DFT results

C6H4BClF3PO2 in C2/c, #15 by r2SCAN+D3(BJ)-ATM → unit cell volume (Z = 8) 1932 Å³
Ca4TiSn3Si4O20 in P-1, #2 by r2SCAN+rVV10 → unit cell volume 381.8 Å³, number of formula units Z 1
α-cristobalite germanium oxide by AM05 → unit cell volume (12 atoms) 186.3 Å³, volume per atom 15.53 Å³
TaNbRu2 in Imma, #74 by HSE06 → cell volume 249.6 Å³, number of formula units Z 4
CoGeTeO6 in P-42_1m, #113 by r2SCAN+U → volume of the unit cell (18 atoms) 189.2 Å³, volume per atom 10.51 Å³
Gd4CCl5 in C2/m by r²SCAN → cell volume (Z = 2) 486.0 Å³
In3PAs2 in Imm2, #44 by r2SCAN+D3(BJ) → volume of the unit cell 325.8 Å³, number of atoms in the cell 12
zinc-blende SnC in F-43m by LDA → unit cell volume (Z = 4) 124.6 Å³
Ca2GdO3 in P-3m1, #164 by HSE06 (remark: not the ground state) → unit cell volume (Z = 1) 84.12 Å³
alpha-germanium monoselenide by rev-vdW-DF2 → unit-cell volume 188.7 Å³, number of atoms in the cell 8
LaPtPd4 in Cmmm, #65 by r2SCAN+rVV10 → unit cell volume 218.4 Å³, number of formula units Z 2, volume per atom 18.20 Å³
Mg2CdHg4Te7 in R3m, #160 by PET-MAD-S 1.6 (machine-learned potential) → cell volume (hexagonal axes) 1469 Å³, number of atoms in the cell 42, volume per atom 34.97 Å³